When HfTi2Ni4Sb4 (space group I-42m) is calculated with r2SCAN, the refractive index n⊥ for polarisation normal to c is 4.400 and the refractive index for light polarized along the c axis is 4.367. We ran r2SCAN on KLiBeF4 (space group P63) and found that its refractive index n⊥ for polarisation normal to c is 1.338 and its refractive index for light polarized along the c axis is 1.342.